Calculated properties

| formula | symmetry | theory | result |
|---|---|---|---|
| bismuthyl nitrate (BiO(NO3)) | Pcca, #54 | r²SCAN+rVV10 | isochoric heat capacity (50 K) 30.0 J/(mol K); isochoric heat capacity (100 K) 58.8 J/(mol K); isochoric heat capacity (200 K) 87.0 J/(mol K); isochoric heat capacity (298 K) 103.2 J/(mol K); isochoric heat capacity (600 K) 129.0 J/(mol K); isochoric heat capacity (1000 K) 140.4 J/(mol K) |
| Pt5Co3 | P4/mmm, #123 | DFT-r2SCAN | heat capacity at constant pressure at 300 K 200.0 J/(mol K); specific heat at 300 K 0.174 J/(g K); electrons part of heat capacity 4.0 J/(mol K) |
| Co-doped PdSn3 (Co on 1/8 Pd sites) | - | DFT-r2SCAN | volume change on forming from the elements -6.68 %; heat of formation -0.2622 eV/atom; energy above competing phases 0.0138 eV/atom |
| Ni2NbAl | Fm-3m | DFT-r2SCAN | vibrational entropy (50 K) 15.6 J/(mol K); vibrational entropy (100 K) 46.8 J/(mol K); vibrational entropy (200 K) 98.4 J/(mol K); vibrational entropy (298 K) 134.4 J/(mol K); vibrational entropy (600 K) 201.2 J/(mol K); vibrational entropy (1000 K) 251.6 J/(mol K) |
| Fe2TaHf | P4/mmm, #123 | DFT-r2SCAN | energy above hull 103 meV/atom; cohesive energy 6.00 eV/atom; states at Fermi level 0.59 per eV per atom; unenhanced Sommerfeld coefficient 5.56 mJ/(mol K²); density 13.12 g/cm³; formation energy with spin-orbit coupling -0.106 eV/atom |
| VCa2O3 | P-3m1, #164 | harmonic phonons in HSE06 (as a correction to r²SCAN's, with PBEsol+U's Born charges) | vibrational entropy at 298 K by HSE06 111.0 J/(mol K); harmonic heat capacity at 298 K by HSE06 122.4 J/(mol K); ratio of the lowest phonon gap's upper edge to its lower (1 if there is no gap) by HSE06 1; most imaginary phonon (negative, or 0 if there is none) by HSE06 0 cm⁻¹; mean phonon frequency by HSE06 317 cm⁻¹; zero-point energy by HSE06 58.9 meV per atom |
| MoW4TaN6 | P-6m2, #187 | PBEsol+DMFT | electronic heat capacity coefficient γ 14.40 mJ/(mol K²) |
| V2MnCs2O6Br2 | Cmm2, #35 | r²SCAN+U | vibrational entropy (50 K) 86 J/(mol K); vibrational entropy (100 K) 188 J/(mol K); vibrational entropy (200 K) 333 J/(mol K); vibrational entropy (298 K) 432 J/(mol K); vibrational entropy (600 K) 632 J/(mol K); vibrational entropy (1000 K) 789 J/(mol K) |